Calculated properties

With DFT-r2SCAN, we obtain for LuGeSbO6 [P312] a conventional cell volume of 106.1 Å³ and a number of formula units Z of 1. Calculations on Heusler TiNi2Ga with DFT-r2SCAN yield a conventional cell volume of 198.8 Å³ and a number of atoms in the cell of 16. Calculations on argutite (GeO2) with DFT-PBE yield a conventional cell volume (6 atoms) of 58.57 Å³. Calculations on Nb2Se5 [#59] with r2SCAN+rVV10 yield a conventional cell volume of 445.6 Å³ and a number of atoms in the cell of 14. With PET-MAD-S 1.6+D3(BJ) (machine-learned potential), we obtain for SnS2 [#137] a conventional cell volume of 153.7 Å³ and a number of formula units Z of 2. Calculations on KNiAlF6 [#74] with PBE+U yield a conventional cell volume of 508.7 Å³ and a number of formula units Z of 4. Calculations on CeNi3RhB [#191] with DFT-r2SCAN yield a conventional cell volume of 156.1 Å³ and a number of atoms in the cell of 12. Calculations on CrSi2 [#139] with r2SCAN+rVV10 yield a conventional cell volume of 69.44 Å³, a number of atoms in the cell of 6 and a volume per atom of 11.57 Å³. Calculations on BaMgAgBi [#216] with DFT-PBEsol yield a conventional cell volume (Z = 4) of 455.4 Å³. Calculations on Ge2BiInSe5 [#8] with DFT-PBEsol yield a conventional cell volume of 458.6 Å³, a number of atoms in the cell of 18 and a volume per atom of 25.48 Å³. Calculations on Ge5Te4Se [#139] with r2SCAN+rVV10 yield a conventional cell volume of 507.2 Å³ and a number of formula units Z of 2. Calculations on WC [Fm-3m] with DFT-r2SCAN yield a conventional cell volume (Z = 4) of 83.12 Å³. With rev-vdW-DF2, we obtain for HfVS3Se [#156] a conventional cell volume (6 atoms) of 121.0 Å³. With r2SCAN+U, we obtain for Fe38O39 [#2] a conventional cell volume (77 atoms) of 790.8 Å³. With DFT (LDA), we obtain for Cu2ZnI4 [#111] a conventional cell volume of 199.4 Å³ and a number of formula units Z of 1. With DFT-PBEsol, we obtain for La4N3HF2 [#6] a conventional cell volume (Z = 1) of 169.1 Å³.